Crystal & Space group & Case & Theory & Remark & Electron mobility along the field by Monte Carlo [cm²/(V s)] \\
\hline
Li$_{2}$GeSe$_{3}$ & Amm2, orthorhombic & bands: hse06, direction: fastest, kelvin: 300, field: 100, length: 50 & ensemble Monte Carlo (on r2SCAN's valleys corrected by HSE06) & with couplings borrowed from higher states & 210 \\